First-principles data

r²SCAN predicts that Sr2RhIrGa4 (space group Amm2) has a mean Sr Bader volume of 19.7 Å³, a mean Rh Bader volume of 23.4 Å³, a mean Ir Bader volume of 26.3 Å³ and a mean Ga Bader volume of 20.5 Å³.